DFT results

## Ba3Sc2PuO9 [P-3m1]
r²SCAN+U results
energy above hull: 0.0 meV/atom
density: 6.66 g/cm³

## amorphous As18Sb24Se58 (at.%)
r²SCAN with HSE06's shift results
remark: a learned potential made the glass; this method failed a lab check: Tauc gap, between like materials
calculated Tauc gap: 1.382 eV

## amorphous Ag10Ge17S73 (at.%)
r²SCAN+rVV10 results
remark: a learned potential made the glass
harmonic heat capacity (500 K): 0.512 J/(g K)
harmonic heat capacity (600 K): 0.519 J/(g K)

## Ti2Ca2BaH14 [I4/mmm]
r²SCAN results
bulk modulus: 59 GPa

## PbYb2 [P63/mmc], (10-10) slab, YbPb-terminated, with 2 Yb beneath
r²SCAN results
tensile surface stress averaged over directions: 1.3 N/m

## BiSnIr [F-43m]
r²SCAN results
states at Fermi level with spin-orbit coupling: 0.44 per eV per atom

## AlLi2 [Cmmm]
HSE06 results
volume: 16.3 Å³/atom

## amorphous Si0.66Al0.34O1.012N0.545
r²SCAN+rVV10 results
remark: a learned potential made the glass
density: 2.80 g/cm³

## ordered Zn0.5Cd0.5Se [P3m1], (1,1) superlattice
r²SCAN results
density: 5.421 g/cm³
mean distance to the nearest neighbour: 2.506 Å
lattice constant a: 4.153 Å
lattice constant c: 6.884 Å
mean distance from Cd to its 4 nearest neighbours: 2.622 Å
mean distance from Zn to its 4 nearest neighbours: 2.496 Å

## NbZr3Hf3N8 [R-3m]
r²SCAN results
remark: metallic, and in good metals electrons carry most of the heat
bulk over shear modulus: 1.46
longitudinal sound speed: 7.16 km/s
transverse sound speed: 4.28 km/s
mean sound speed: 4.74 km/s
Debye temperature: 612 K
minimum lattice thermal conductivity: 1.6 W/(m K)

## Sc3Ni2Zn [P4/mmm]
r²SCAN results
colour CIELAB (L*): 66
colour CIELAB (a*): 2
colour CIELAB (b*): -4
colour CIELAB (C*): 4

## BiGaCrO6 [P42nm]
r²SCAN results
electron effective mass: 5.00 m_e

## NbRbCsCl6 [P-31c]
r²SCAN+rVV10 shifted to the HSE06 gap results
refractive index at long wavelengths: 1.72
electronic permittivity: 2.95
refractive index at 589 nm: 1.69
birefringence at long wavelengths: 0.017
birefringence at 589 nm: 0.081
onset of direct absorption at 1 per μm: 1.71 eV

## Sc4Si [Pbcm]
r²SCAN results
volume: 22.8 Å³/atom

## FeMn3RbO8 [Cm]
r²SCAN+U results
hole mass (along b): 2.3 m_e

## MgSc2CSb [P4/mmm]
r²SCAN results
elastic constant (C11): 212 GPa
elastic constant (C12): 44.2 GPa
elastic constant (C13): 47.8 GPa
elastic constant (C33): 182 GPa
elastic constant (C44): 76.7 GPa
elastic constant (C66): 72.8 GPa